r2SCAN predicts that ZrCr2Al4 in I4/mmm has an average chromium spin moment with its induced spin polarisation included of 2.64 Bohr magnetons.

r2SCAN+U+rVV10 predicts that KYVCl6 in P-31c has an average vanadium spin moment with its induced spin polarisation included of 3 Bohr magnetons.